Computed values

InAsTe3 in P21/m, no. 11, (0 0 1)-oriented surface by the study of adsorption in HSE06+D4 (starting from r2SCAN+rVV10's structures) (remark: at this coverage) -> energy change on hydrogen adsorption using the HSE06 hybrid functional with Grimme's D4 dispersion 0.83 eV
Cu2S in P43212, (101) surface, slab: large by the study of adsorption in HSE06+D4 (starting from r2SCAN's structures) (remark: at this coverage) -> energy change on hydrogen adsorption using the HSE06 hybrid functional with Grimme's D4 dispersion 0.58 eV